Calculated properties

Cs₅MnS₄ (I222) by GGA-PBE -> ρ 3.37 g/cm³, formation energy ΔE_cp relative to the most competing phases 33 meV/atom, E_coh per atom 2.96 eV/atom
Cr₃Al₂Si₄ (C2) by r²SCAN -> ρ 4.83 g/cm³, formation energy ΔE_cp relative to the most competing phases 43 meV/atom, E_coh per atom 4.24 eV/atom, total DOS at the Fermi energy 0.21 per eV per atom
Mn6FeIrGe (Pmn21) by r²SCAN -> ρ 8.74 g/cm³, E_coh per atom 4.08 eV/atom
Pb2LuNbO6 (R3) by r²SCAN -> ρ 8.99 g/cm³, formation energy ΔE_cp relative to the most competing phases 35 meV/atom, E_coh per atom 5.86 eV/atom
matlockite-type BaIF by rev-vdW-DF2 -> ρ 5.50 g/cm³; vs expt.: BaIF (P4/nmm): density = 5.45 g/cm³ (Eu-doped)
FeSc₄Al₃O₁₂ (P6̄m2) by r²SCAN+U -> ρ 3.99 g/cm³, formation energy ΔE_cp relative to the most competing phases 29 meV/atom
Rb₂MnICl₃ (I4mm) by r²SCAN+U -> ρ 3.34 g/cm³, formation energy ΔE_cp relative to the most competing phases 7 meV/atom
Sc₅FeSb₃ (P6₃/mcm) by r²SCAN -> ρ 5.61 g/cm³, E_coh per atom 4.35 eV/atom, total DOS at the Fermi energy 0.579 per eV per atom
AgBa₂GaO₄ (P4/mmm) by r²SCAN+rVV10 -> ρ 6.62 g/cm³, formation energy ΔE_cp relative to the most competing phases 58 meV/atom, E_coh per atom 4.96 eV/atom
LaAlGe (I4₁md) by GGA-PBE -> ρ 5.58 g/cm³, formation energy ΔE_cp relative to the most competing phases -63 meV/atom, E_coh per atom 4.51 eV/atom, total DOS at the Fermi energy 0.16 per eV per atom
GeRuTe (P21/c) by r²SCAN -> ρ 8.59 g/cm³, formation energy ΔE_cp relative to the most competing phases 71 meV/atom, E_coh per atom 4.41 eV/atom
TlAgI₂ (I4/mcm) by r²SCAN+rVV10 -> ρ 7.14 g/cm³, formation energy ΔE_cp relative to the most competing phases -2 meV/atom, E_coh per atom 2.62 eV/atom
Co4P (P-421c) by r²SCAN -> ρ 7.97 g/cm³, E_coh per atom 4.52 eV/atom, total DOS at the Fermi energy 0.833 per eV per atom
YOF (P3̄m1) by r²SCAN+rVV10 -> ρ 5.18 g/cm³, formation energy ΔE_cp relative to the most competing phases 28 meV/atom, E_coh per atom 6.93 eV/atom; vs expt.: YOF (rhombohedral, R-3m): density = 5.23 g/cm³ (powder, X-ray density, X-ray diffraction)
ZnNi(CN)₂ (P3m1) by r²SCAN -> ρ 4.23 g/cm³, formation energy ΔE_cp relative to the most competing phases 415 meV/atom, E_coh per atom 4.86 eV/atom, total DOS at the Fermi energy 0.17 per eV per atom
Mg₄Rh₃P (Im3̄m) by r²SCAN -> ρ 6.05 g/cm³, formation energy ΔE_cp relative to the most competing phases 206 meV/atom, E_coh per atom 3.73 eV/atom, total DOS at the Fermi energy 0.64 per eV per atom